Simulation summary

* monoclinic PbCu₂Sc₂O₅ (No. 12): r2SCAN+rVV10 density 5.69 g/cm³, cohesive energy 5.69 eV/atom
* cubic Li₄Pd₇Ge₆ (No. 229): r2SCAN density 7.56 g/cm³, energy above competing phases 9 meV/atom, cohesive energy 3.94 eV/atom, states at Fermi level 0.36 per eV per atom
* LiAuS (Fddd): r2SCAN density 6.85 g/cm³, energy above competing phases -6 meV/atom, cohesive energy 3.48 eV/atom
* Ca2Ag2Be15 (R-3m): r2SCAN density 3.28 g/cm³, cohesive energy 3.42 eV/atom, states at Fermi level 0.272 per eV per atom